Calculated properties

r2SCAN meta-GGA predicts that Mn3SiC (space group Cmcm) has an energy above hull of 0.0 meV/atom, a cohesive energy of 4.63 eV/atom, a states at Fermi level of 0.35 per eV per atom, an unenhanced Sommerfeld coefficient of 4.20 mJ/(mol K²) and a density of 6.24 g/cm³. r2SCAN meta-GGA gives Y3Pt8Zn (space group R3m) an energy above hull of 64 meV/atom, a cohesive energy of 5.95 eV/atom, a states at Fermi level of 0.48 per eV per atom, an unenhanced Sommerfeld coefficient of 13.7 mJ/(mol K²), a density of 14.33 g/cm³ and a formation energy with spin-orbit coupling of -0.992 eV/atom. r2SCAN+rVV10 predicts that Zn2GaCr3Te8 (space group R-3m) has an energy above hull of 37 meV/atom, a cohesive energy of 3.12 eV/atom, a states at Fermi level of 0.016 per eV per atom, an unenhanced Sommerfeld coefficient of 0.6 mJ/(mol K²), a density of 6.18 g/cm³ and a formation energy with spin-orbit coupling of -0.427 eV/atom. r2SCAN meta-GGA predicts that Mg2Ru2In (space group Cmmm) has an energy above hull of 90 meV/atom, a cohesive energy of 3.75 eV/atom, a states at Fermi level of 0.35 per eV per atom, an unenhanced Sommerfeld coefficient of 4.10 mJ/(mol K²) and a density of 6.66 g/cm³. r2SCAN meta-GGA gives Ba4Ag2Ga (space group R-3m) an energy above hull of 40 meV/atom, a cohesive energy of 2.65 eV/atom, a states at Fermi level of 0.65 per eV per atom, an unenhanced Sommerfeld coefficient of 10.64 mJ/(mol K²) and a density of 5.09 g/cm³. r2SCAN meta-GGA predicts that Ba2Pt3Zn6 (space group P-62m) has an energy above hull of 89 meV/atom, a cohesive energy of 3.23 eV/atom, a states at Fermi level of 0.38 per eV per atom, an unenhanced Sommerfeld coefficient of 9.8 mJ/(mol K²), a density of 9.01 g/cm³ and a formation energy with spin-orbit coupling of -0.482 eV/atom. r2SCAN+rVV10 gives La4GaTeS2 (space group P2/m) an energy above hull of 68 meV/atom, a cohesive energy of 5.39 eV/atom, a states at Fermi level of 0.53 per eV per atom, an unenhanced Sommerfeld coefficient of 10.00 mJ/(mol K²), a density of 5.88 g/cm³ and a formation energy with spin-orbit coupling of -1.809 eV/atom. r2SCAN+rVV10 gives AgSn2Bi (space group Cmcm) an energy above hull of 129 meV/atom, a cohesive energy of 3.03 eV/atom, a states at Fermi level of 0.40 per eV per atom, an unenhanced Sommerfeld coefficient of 3.72 mJ/(mol K²), a density of 9.04 g/cm³ and a formation energy with spin-orbit coupling of 0.120 eV/atom. r2SCAN meta-GGA predicts that Ca2AgGa2 (space group P4/mbm) has an energy above hull of 94 meV/atom, a cohesive energy of 2.94 eV/atom, a states at Fermi level of 0.43 per eV per atom, an unenhanced Sommerfeld coefficient of 5.05 mJ/(mol K²) and a density of 4.64 g/cm³. r2SCAN meta-GGA gives Mg2UNb3N6 (space group C2/m) an energy above hull of 48 meV/atom, a cohesive energy of 6.09 eV/atom, a states at Fermi level of 0.10 per eV per atom, an unenhanced Sommerfeld coefficient of 2.8 mJ/(mol K²), a density of 8.05 g/cm³ and a formation energy with spin-orbit coupling of -1.361 eV/atom. r2SCAN meta-GGA predicts that LaRhPb (space group P-62m) has an energy above hull of 0.0 meV/atom, a cohesive energy of 4.83 eV/atom, a states at Fermi level of 0.95 per eV per atom, an unenhanced Sommerfeld coefficient of 6.75 mJ/(mol K²), a density of 10.35 g/cm³ and a formation energy with spin-orbit coupling of -0.778 eV/atom. r2SCAN meta-GGA gives Mn2Ge (space group P-62m) an energy above hull of 4 meV/atom, a cohesive energy of 3.62 eV/atom, a states at Fermi level of 0.44 per eV per atom, an unenhanced Sommerfeld coefficient of 3.09 mJ/(mol K²) and a density of 7.16 g/cm³.